According to r2SCAN meta-GGA, Mn12 N5 in P-31m, trigonal has a minimum Mn–N interatomic distance of 1.99 angstrom.

At the r2SCAN meta-GGA level, Ca1 Cu3 Pd2 in P6/mmm, hexagonal shows a smallest copper–copper separation d_min of 2.55 angstrom, a minimum Pd–Cu interatomic distance of 2.58 angstrom and a minimum Ca–Pd interatomic distance of 2.94 angstrom.

According to r2SCAN meta-GGA, Na2Sr(CO3)2 in R-3 has a minimum C–O interatomic distance of 1.29 angstrom, a minimum Na–O interatomic distance of 2.34 angstrom and a minimum Sr–O interatomic distance of 2.50 angstrom.

At the r2SCAN+rVV10 level, Ce2 Cl2 F2 Se1 in R-3m, rhombohedral shows a minimum Ce–F interatomic distance of 2.39 angstrom, a minimum Cl–F interatomic distance of 2.94 angstrom and a minimum Ce–Se interatomic distance of 3.16 angstrom.

At the r2SCAN meta-GGA level, La3 O1 Si2 in C2/c, monoclinic shows a minimum La–O interatomic distance of 2.25 angstrom and a smallest silicon–silicon separation d_min of 2.43 angstrom.

According to r2SCAN+U+rVV10, Br6 In1 Na2 V1 in P1, triclinic has a minimum V–Br interatomic distance of 2.55 angstrom, a minimum Na–Br interatomic distance of 2.88 angstrom and a minimum In–Br interatomic distance of 3.05 angstrom.

According to r2SCAN meta-GGA, TiTaMn in I4mm has a minimum Ta–Mn interatomic distance of 2.60 angstrom and a minimum Ti–Mn interatomic distance of 2.61 angstrom.

According to r2SCAN+rVV10, As1 Ge1 Se1 in Pnna, orthorhombic has a minimum Ge–Se interatomic distance of 2.36 angstrom and a minimum Ge–As interatomic distance of 2.45 angstrom.